Calculations on GaGeILa (R-3m, no. 166) with r2SCAN+D4 yield a total magnetic moment of 0.00 μB/formula unit. Calculations on Cd2S4Si (I-42m, no. 121) with r2SCAN+rVV10 yield a total magnetic moment of 0.00 μB/formula unit. With r2SCAN+U, we obtain for CeCl6RbSc (C2/c, no. 15) a total magnetic moment of 2.00 μB/formula unit. Calculations on MgP2Sr2 (Cmc2_1, no. 36) with r2SCAN+rVV10 yield a total magnetic moment of 0.00 μB/formula unit. Calculations on Al3Fe8Hf (P3m1, no. 156) with r²SCAN yield a total magnetic moment of 0.00 μB/formula unit. With r2SCAN+U, we obtain for AgScCr2O7 (C2) a total magnetic moment of 2.00 μB/formula unit. Calculations on AgLa3Sn (C2/m, no. 12) with r²SCAN yield a total magnetic moment of 0.77 μB/formula unit. Calculations on F4Pb (I4/mmm, no. 139) with r2SCAN+rVV10 yield a total magnetic moment of 0.00 μB/formula unit. Calculations on gamma-FeNaO2 with r²SCAN yield a total magnetic moment of 0.00 μB/formula unit. Calculations on EuF3 (Pnma, no. 62) with MVS yield a total magnetic moment of 6.0 μB/formula unit. With PBE, we obtain for TaCo (P-6m2) (remark: doubtful; another spin order may be lower) a total magnetic moment of 0.89 μB/formula unit. Calculations on L21 Co2NbSn with PBEsol+SOC yield a total magnetic moment of 1.74 μB/formula unit. With r²SCAN, we obtain for Co15Ga2Pr2 (R-3m, no. 166) (remark: 4f moments left out) a total magnetic moment of 23.90 μB/formula unit. With PBE, we obtain for Cr2NiSn2 (Pnma, no. 62) a total magnetic moment of 0.00 μB/formula unit. Calculations on CrF5Mn (C2/c, no. 15) with HSE06 yield a total magnetic moment of 0.00 μB/formula unit. With LDA, we obtain for CrSe2 (Pa-3) (remark: another spin order may be lower) a total magnetic moment of 2.13 μB/formula unit. With r²SCAN, we obtain for Cu3F12K2Rh (C2, no. 5) a total magnetic moment of 0.00 μB/formula unit. With r²SCAN, we obtain for ScZr11 (P6/mmm, no. 191) a total magnetic moment of 0.00 μB/formula unit. With r²SCAN, we obtain for LiYCoGa5 (P4/nmm) a total magnetic moment of 0.00 μB/formula unit. With r2SCAN+rVV10, we obtain for AsCsPb (P6_3mc, no. 186) a total magnetic moment of 0.00 μB/formula unit. Calculations on Ni2TaTe2 (Pnma, no. 62) with r²SCAN yield a total magnetic moment of 0.00 μB/formula unit. Calculations on BiNi2Te2 (P63/mmc) with r2SCAN+rVV10 yield a total magnetic moment of 0.00 μB/formula unit. Calculations on LiMg3Sn2 (Pn-3m, no. 224) with PBE yield a total magnetic moment of 0.00 μB/formula unit. Calculations on FeZn2 (Cmcm, no. 63) with rMS-RPBEl yield a total magnetic moment of 2.42 μB/formula unit.